First-principles data

Within rev-vdW-DF2, W3VSe8 (P-6m2) is found to have a volume of the conventional unit cell of 247.2 Å³, a number of formula units Z of 1 and a volume per atom of 20.60 Å³.
Within r²SCAN, BeZrSiO5 (No. 14) is found to have a cell volume V of 323.5 Å³ and a number of formula units Z of 4.
Within PBEsol, Ta2Co3Cu3 (No. 8) is found to have a conventional cell volume (16 atoms) of 195.4 Å³.
Within r²SCAN+U, FeV2O6 (No. 15) is found to have a unit-cell volume (36 atoms) of 490.7 Å³.
Within r²SCAN+rVV10, (N2Se2S)(CF3SO3) (No. 14) is found to have a unit cell volume (Z = 4) of 787.8 Å³.
Within PBEsol, γ-Zn3P2O8 is found to have a unit cell volume of 320.6 Å³, a number of atoms in the cell of 26 and a volume per atom of 12.33 Å³.
VS2 (P42/mnm) was studied in r²SCAN, where its cell volume equals 104.1 Å³ and its number of atoms in the cell equals 6.
Within PBE, Rh is found to have a volume of the conventional unit cell of 56.62 Å³, a number of atoms in the cell of 4 and a volume per atom of 14.15 Å³.
Within HSE06, Ni3GeS4 (No. 25) is found to have a unit-cell volume (Z = 1) of 130.8 Å³ and a volume per atom of 16.34 Å³.
Within AM05, Zr2Ni4ZnAl (No. 164) is found to have a unit cell volume of 113.1 Å³ and a number of atoms in the cell of 8.
Within HSE06, rock-salt SrO (Fm-3m) is found to have a unit cell volume (8 atoms) of 137.6 Å³.
NaMnPO4·3H2O (No. 143) was studied in r²SCAN, where its unit-cell volume equals 135.8 Å³, its number of formula units Z equals 1 and its volume per atom equals 8.490 Å³.
SrCoCdGa2 (No. 123) was studied in PBEsol, where its cell volume equals 104.0 Å³ and its number of atoms in the cell equals 5.
beta-quartz GeO2 (No. 180) was studied in rigid-ion Morse (force field), where its conventional cell volume equals 153.8 Å³ and its number of formula units Z equals 3.
Within r²SCAN+U, FePtO2 (No. 166) is found to have a unit cell volume (hexagonal axes, 12 atoms) of 139.3 Å³.
Ni5O8 (No. 166) was studied in r²SCAN+U, where its conventional cell volume (hexagonal axes, Z = 3) equals 399.8 Å³.
Na2LiGa3S3Se3 (P31m) was studied in PBE, where its cell volume V equals 240.8 Å³, its number of formula units Z equals 1 and its volume per atom equals 20.07 Å³.
Within r²SCAN+rVV10, TlNbI6 (No. 148) is found to have a unit cell volume (hexagonal axes, Z = 3) of 968.2 Å³.
TlFe(CO3)(SeO3) (No. 146) was studied in r²SCAN+U+rVV10, where its volume of the conventional unit cell (hexagonal axes) equals 445.5 Å³ and its number of atoms in the cell equals 30.
C12H10O2 (No. 14) was studied in rVV10, where its unit cell volume (Z = 2) equals 469.5 Å³.
Ca2PdPtAu2Al4 (Amm2) was studied in PBEsol, where its unit cell volume equals 385.5 Å³, its number of formula units Z equals 2 and its volume per atom equals 19.27 Å³.
Mg2GeSiO6 (No. 14) was studied in rigid-ion Morse (force field), where its volume of the unit cell equals 180.8 Å³ and its number of formula units Z equals 2.
MoNi2Zn (P4/mmm) was studied in r²SCAN, where its volume of the conventional unit cell equals 49.06 Å³ and its number of atoms in the cell equals 4.
Within PBE+D3(BJ), ScAl2N3 (P-3m1) is found to have a conventional cell volume of 131.8 Å³ and a number of formula units Z of 2.
Within r²SCAN, YBi3O6 (No. 148) is found to have a cell volume (hexagonal axes) of 1038 Å³ and a number of atoms in the cell of 60.
Mn2VMoO8 (No. 12) was studied in PBE+U, where its cell volume V equals 656.6 Å³ and its number of formula units Z equals 4.
Within PBE, Sr2Co5Cd5 (P-6m2) is found to have a unit cell volume (Z = 1) of 243.4 Å³.
Within r²SCAN, Heusler Pd2TiAl is found to have a unit cell volume of 239.5 Å³ and a number of atoms in the cell of 16.
Within r²SCAN, SrGa2Te4 (No. 66) is found to have a cell volume V (28 atoms) of 945.8 Å³.
Within HSE06, HfNbSiN (No. 160) is found to have a conventional cell volume (hexagonal axes) of 172.4 Å³, a number of formula units Z of 3 and a volume per atom of 14.36 Å³.
La2Al3O6N (P-421m) was studied in r²SCAN, where its cell volume V (24 atoms) equals 327.6 Å³ and its volume per atom equals 13.65 Å³.
Within PBEsol, La2ScSn2 (No. 71) is found to have a cell volume V (10 atoms) of 294.6 Å³.